Calculated properties

With r2SCAN, we obtain for a neutral vacant silicon site (VSi) in Ca4SiN4 (space group P21/c, #14) a change in total supercell magnetisation on introducing a vacancy of 2 μ_B.